Calculated properties

According to r2SCAN with spin–orbit coupling, hole carriers in rhodium diarsenide (RhAs2) (space group #14) (remark: The undoped crystal's own electrons and holes change the coefficient by 10 μV/K or more up to 10¹⁹ per cm³ at 600 K and up to 10²⁰ at 900 K, and the second set's often at heavier doping and lower temperature too. Those values hang on the gap, and on giving electrons and holes the same relaxation time. r2SCAN usually makes a gap too narrow. HSE06 gives these bands a gap of 0.68 eV) has a largest ratio of power factor to scattering time at 300 K with a thermopower of at least 100 μV/K in magnitude of 21 ×10¹⁰ W/(m K² s).
According to r2SCAN+rVV10, glassy SiO2–Al2O3 (88.9 mol% SiO2, 11.1 mol% Al2O3) (remark: a learned potential made the glass) has a dielectric constant (electronic part) of 2.23 and a zero-frequency dielectric constant of 4.37.